First-principles data

Sc(NH3)Cl3 [P-1], valence-band holes by HSE06+SOC → maximum PF/τ at 300 K 7.8 ×10¹⁰ W/(m K² s), maximum PF/τ at 600 K 14 ×10¹⁰ W/(m K² s), maximum PF/τ at 900 K 17 ×10¹⁰ W/(m K² s)